Simulation summary

With sX-LDA, we obtain for Zn2PtO4 (Cmmm) a calculated band gap of 3.43 eV. Calculations on In2GeSe (I-42d) with HSE06 yield a calculated band gap of 0.39 eV.